First-principles data

- Hg2GeTe4 [I-4]: r²SCAN+rVV10 formation energy -0.1 eV/atom
- Yb6LuScO2 (ytterbium lutetium scandium oxide) [Fm-3m]: rev-vdW-DF2 (remark: doubtful: it includes the strain energy of another functional's geometry) formation energy -1.2 eV/atom
- Cs2AuHgCl (cesium gold mercury chloride) [P4/nmm]: r²SCAN+rVV10 formation energy -1.1 eV/atom
- NaTlI2 (sodium thallium iodide) [R-3m]: r²SCAN+rVV10 formation energy -1.1 eV/atom
- Ti-Li-Au compound TiLiAu [I4mm]: SevenNet-0 (machine-learned potential) (remark: not the ground state) formation energy -0.3 eV/atom
- VNiC (vanadium nickel carbide) [P-62m]: DFT-HSE06 (remark: doubtful: it includes the strain energy of another functional's geometry) formation energy -0.1 eV/atom
- C20H18F4N2NiO6 [P-1]: r²SCAN+rVV10 formation energy -0.4 eV/atom
- BaIn2Te4 (barium indium telluride) [P4/nbm]: r²SCAN+D3(BJ)-ATM formation energy -1.0 eV/atom
- YbMg5Pd [Cmcm]: DFT-r2SCAN formation energy -0.3 eV/atom
- Ca-Ag-Zn compound Ca12AgZn6 [Im-3]: DFT-r2SCAN formation energy -0.1 eV/atom
- W3Ni3B2 [P-62m]: DFT-r2SCAN formation energy -0.2 eV/atom
- Ba-Pt-Ga compound BaPtGa3 [I4mm]: DFT-HSE06 (remark: doubtful: it includes the strain energy of another functional's geometry) formation energy -0.7 eV/atom
- Ag2HfI6 (silver hafnium iodide) [R-3]: vdW-DF formation energy -0.9 eV/atom
- Nb5Cu4Si4 [I4/m]: DFT-r2SCAN formation energy -0.5 eV/atom
- Li3SbTe4 [I-42m]: DFT-r2SCAN formation energy -0.6 eV/atom
- sarcopside Fe3(PO4)2 [P21/c]: r²SCAN+U formation energy -2.2 eV/atom
- Mg2Zn3Se3Te2 [Cm]: DFT-PBEsol formation energy -0.7 eV/atom
- beta-Mg3As2: DFT-r2SCAN formation energy -0.8 eV/atom; vs expt.: Mg3As2 (phase not stated): formation enthalpy -88.8 kcal/mol (298 K)
- Na3Cr(CO3)(PO4) [P21/m]: r²SCAN+U formation energy -2.2 eV/atom
- K2CdGeS4 [I-4]: SCAN+rVV10 formation energy -1.0 eV/atom
- Sr2Ge3Se8 [C2/m]: MACE-MPA-0 (machine-learned potential) (remark: doubtful: it relaxed to a cell whose proportions differ from the given one's by over 8%) formation energy -0.6 eV/atom
- La-Ni compound La3Ni [Pnma]: PBE0 formation energy -0.2 eV/atom; vs expt.: formation enthalpy -52.1 kJ/mol
- La-Ru-Sn compound La3RuSn [Pm]: DFT-r2SCAN formation energy -0.6 eV/atom
- Ag-Cu-In compound Ag2Cu2In [R-3m]: r²SCAN+D4 (remark: doubtful: it includes the strain energy of another functional's geometry) formation energy 0.2 eV/atom